We ran r2SCAN on H4K2Pd (I4/mmm) and found that its unit-cell volume is 258.3 Å³ and its number of atoms in the cell is 14. We ran r2SCAN on copper germanium selenide (Cm) and found that its unit-cell volume is 259.0 Å³ and its number of atoms in the cell is 12. We ran r2SCAN on VNi2 (Cmcm) and found that its unit-cell volume is 134.5 Å³ and its number of atoms in the cell is 12. When AsGaInP (R3m) is calculated with GFN1-xTB (tight binding), the unit-cell volume (hexagonal axes) is 293.1 Å³ and the number of formula units Z is 3. We ran r²SCAN+U on CuHgMn2O6 (C2/m) and found that its unit-cell volume is 286.6 Å³, its number of formula units Z is 2 and its volume per atom is 14.33 Å³. We ran PBEsol on As2Ba2Hg (Cmc21) and found that its unit-cell volume (20 atoms) is 628.5 Å³. When HfSe6Sn2 (C2/m) is calculated with PBE+D3(BJ), the unit-cell volume (Z = 2) is 456.0 Å³ and the volume per atom is 25.33 Å³. We ran HSE06 on CGaMn3 (Pm-3m) and found that its unit-cell volume is 71.65 Å³, its number of formula units Z is 1 and its volume per atom is 14.33 Å³. When ScIn6GaN8 (P3m1) is calculated with r2SCAN, the unit-cell volume is 239.6 Å³ and the number of atoms in the cell is 16. We ran rev-vdW-DF2 on CdPbTe2 (Amm2) and found that its unit-cell volume is 257.2 Å³ and its number of formula units Z is 2. When Be3N2 (Ia-3) is calculated with r²SCAN+rVV10, the unit-cell volume (Z = 16) is 532.8 Å³ and the volume per atom is 6.660 Å³. We ran r2SCAN on 19H-silicon carbide and found that its unit-cell volume is 392.3 Å³ and its number of formula units Z is 19. We ran GFN1-xTB (tight binding) on MoPt2Se8Ta (P-6m2) (remark: doubtful: it relaxed to a cell whose proportions differ from the given one's by over 8%) and found that its unit-cell volume is 207.5 Å³, its number of formula units Z is 1 and its volume per atom is 17.29 Å³. We ran r2SCAN on calcium hexafluoroarsenate (I-42d) and found that its unit-cell volume (Z = 4) is 945.0 Å³. When AuBr6I2Tl (P-1) is calculated with r²SCAN+rVV10, the unit-cell volume (10 atoms) is 354.5 Å³. We ran PBEsol on C2Ta3 (R-3c) and found that its unit-cell volume (hexagonal axes, 30 atoms) is 378.1 Å³ and its volume per atom is 12.60 Å³. We ran PBE on ErMnSi2 (Immm) and found that its unit-cell volume (48 atoms) is 765.1 Å³. We ran PET-OMat-S (machine-learned potential) on BiCaPd (F-43m) and found that its unit-cell volume (Z = 4) is 317.3 Å³. We ran PBEsol on HgMg2S2Te (P3m1) and found that its unit-cell volume is 318.2 Å³ and its number of formula units Z is 2. We ran r²SCAN+rVV10 on Cl6CsLiMg2 (C2/c) and found that its unit-cell volume (40 atoms) is 1221 Å³. We ran r2SCAN on KScSTe (Pmm2) and found that its unit-cell volume (Z = 1) is 148.0 Å³. When rhombohedral nickel subsulfide is calculated with PBE, the unit-cell volume (hexagonal axes, 15 atoms) is 202.2 Å³. When B6Hf5 (Cmmm) is calculated with r2SCAN, the unit-cell volume is 265.8 Å³ and the number of atoms in the cell is 22. When CeNi6Zn6 (Immm) is calculated with r2SCAN, the unit-cell volume (Z = 2) is 344.8 Å³ and the volume per atom is 13.26 Å³. We ran PBE+U on manganese uranate (Cmmm) and found that its unit-cell volume is 163.7 Å³, its number of formula units Z is 2 and its volume per atom is 13.64 Å³. We ran PBEsol on PSc4Se3 (I4/mmm) and found that its unit-cell volume is 308.4 Å³ and its number of formula units Z is 2. We ran PBEsol on FeO6Sn2Ta (Fm-3m) (remark: not the ground state) and found that its unit-cell volume (40 atoms) is 499.9 Å³ and its volume per atom is 12.50 Å³. When C15 V2Zr is calculated with LDA, the unit-cell volume is 370.1 Å³, the number of atoms in the cell is 24 and the volume per atom is 15.42 Å³. We ran LDA on β-cesium chloride and found that its unit-cell volume (Z = 4) is 303.8 Å³. When HfN2Zr (R-3m) is calculated with PBEsol, the unit-cell volume (hexagonal axes) is 139.2 Å³ and the number of formula units Z is 3. When zinc-blende ZnS is calculated with MACE-MPA-0 (machine-learned potential), the unit-cell volume is 161.7 Å³ and the number of formula units Z is 4. When Ba2CaMgN8 (C2) is calculated with r2SCAN, the unit-cell volume is 381.0 Å³ and the number of atoms in the cell is 24.